Simulation summary

formula, symmetry, method, remark, net magnetization [Bohr magnetons per atom]
MgMn6Sn4As2, P6/mmm, r2SCAN, -, 0.00
OsReO6, P4/mmm, PBEsol, -, 0.00
Ga5Si9As6, P-4m2, r2SCAN, -, 0.00
LiMnO2, P21/c, r2SCAN, -, 0.00
V6AlGe, Pm-3, r2SCAN, -, 0.30
LiLaTi2O6, R3, PBEsol, -, 0.00
LiZrSe2, P-3m1, r2SCAN, -, 0.00
inverse spinel Mg2SnO4, Imma, r²SCAN+rVV10, -, 0.00
Na2S, I41/acd, r2SCAN, -, 0.00
Ba2Be2SbAs3, Imm2, PBE, -, 0.00
Zr2SnC MAX phase, P63/mmc, r²SCAN+rVV10, -, 0.00
Ba2YNbO6, I4/m, r2SCAN, -, 0.00
CuSeO4, Cmcm, r2SCAN, -, 0.00
Cs2WO4, Pnma, HSEsol, -, 0.00
Li2(BF4)F, I41/amd, r2SCAN, -, 0.00
Cs2CrCl4, Cmce, r2SCAN, the magnetic order is undecided, 0.57